Task: estimate the r²SCAN+U+rVV10 result for BrClO₂V₂ [Pmm2, orthorhombic].
Answer: energy above hull 2 meV/atom and density 4.01 g/cm³

Task: estimate the r²SCAN result for MoO₁₆Sn₇ [P1̄, triclinic].
Answer: computed band gap 0.0 eV

Q: What does r²SCAN+rVV10 with HSE06 band edges give for Pnnm PtO2(010) on Pnma GdScO3(100) (remark: 4f levels left out)?
A: The valence offset (film less substrate) is 1.63 eV and the conduction offset (film less substrate) is -2.54 eV.

Task: estimate the r²SCAN+rVV10 result for Se₅W [P1̄, triclinic].
Answer: density 6.55 g/cm³, energy above competing phases 30 meV/atom and cohesive energy 3.93 eV/atom